At the DFT (PBEsol) level, TiAl₂ (Pmmn) (biaxial ε_∥ = +1.5%, (001) plane) shows a DOS within ~0.2 eV of E_F of 0.704 states/eV per atom, a ΔE vs. the undeformed cell of 3.914 meV atom⁻¹ and a mean in-plane stress σ_∥ (positive = tensile) of 2.755 GPa.

At the r2SCAN+U level, Sr₄Ti₃VO₁₂ (I4/mmm) shows a Curie–Weiss temperature of -8.0 K.

According to r2SCAN meta-GGA, Yb₂SnGe₂ (P4/mbm) has a ρ × λ (worst axis) of 24.4 ×10⁻¹⁶ Ω m².

According to HSE06+BSE, nitrate of potash (Pmmn) has a binding energy of the lowest Q = 0 exciton of 4.443 eV.

According to r2SCAN meta-GGA, AuGaSn₂ (R3m) has a Ga-site V_zz of 1.16 ×10²¹ V/m², an electric field gradient asymmetry η at the gallium nucleus of 0.00, a magnitude of the Ga quadrupole coupling constant of 4.79 MHz and a highest zero-field quadrupole resonance frequency of the Ga nuclei of 2.40 MHz.

According to r2SCAN+rVV10, Sr₃In₂As₄ (Pnnm) (at a temperature of 600 K) has a phonon frequency below which 50% of the heat is carried for a grain size of 100 nm of 47 cm^-1 and a phonon frequency below which 90% of the heat is carried for a grain size of 100 nm of 123 cm^-1.

At the r2SCAN meta-GGA level, Sc2CuN (Cmcm) shows an ε_2 at 3 eV excluding the intraband (Drude) term of 7.3 and an ε_2 at 5 eV excluding the intraband (Drude) term of 6.6.

According to r2SCAN meta-GGA, MgAl₃Ge₃ (R3̄) has a magnitude of the Al quadrupole coupling constant of 1.76 MHz, a highest zero-field quadrupole resonance frequency of the Al nuclei of 0.496 MHz, a Ge-site V_zz of 3.99 ×10²¹ V/m², an electric field gradient asymmetry η at the germanium nucleus of 0.28, a magnitude of the Ge quadrupole coupling constant of 18.9 MHz and a highest zero-field quadrupole resonance frequency of the Ge nuclei of 3.13 MHz.

At the r2SCAN meta-GGA level, Al₂SiO₅ (Pm) shows an electron effective mass of 0.46 m_0.

At the r2SCAN+U and HSE06 level, SrNiPdO₄ (Imma) shows a static dielectric constant of 10.6.

At the optB86b-vdW level, FeNiGe₂ (P6/mmm) ((1+1) SL) (remark: doubtful: it includes the strain energy of another functional's geometry) shows a formation energy from the elements of -0.18 eV per atom.

According to the study of a defect (r2SCAN, against HSE06's band edges, with one trapped carrier's self-interaction removed), the point defect Liᵢ in zinc metasilicate (Ibam) has a defect formation energy for a midgap Fermi level, minimized over the allowed atomic chemical potentials of 0.15 eV and a ΔE_f of the interstitial (E_F at mid-gap, μ of the pure element) of -1.90 eV.